Computed values

When CeIr2 (Fd-3m) is calculated with MACE-MPA-0 (a learned potential that was trained on PBE), at its own relaxed structure and not DFT's, the cell volume V (Z = 8) is 445.0 Å³ and the volume per atom is 18.54 Å³. We ran r²SCAN+U on α-Sr2CrO4 (I4/mmm) and found that its unit cell volume is 182.7 Å³, its number of formula units Z is 2 and its volume per atom is 13.05 Å³.